CsKGeSe3 in C2/m by r2SCAN+rVV10 → electron effective mass at 20° from [101] 0.76 m₀, me* along b 0.80 m₀, electron effective mass at 2° from [10−1] 2.3 m₀
monoclinic titanium tantalum oxide (TiTa2O6) in C2/m by r2SCAN+U → electron effective mass along a direction 18° from [001] 0.78 m₀, electron effective mass at 18° from the normal to the bc plane 1.8 m₀, me* along b 2.1 m₀
tetragonal C20H20AgF6N4Sb in I-4 by r2SCAN+rVV10 → electron effective mass in the ab plane 4.3 m₀, electron effective mass along c 1.6 m₀
PbCd(CO3)2 in R-3 by r²SCAN → electron effective mass in the ab plane 0.50 m₀, electron effective mass along c 1.4 m₀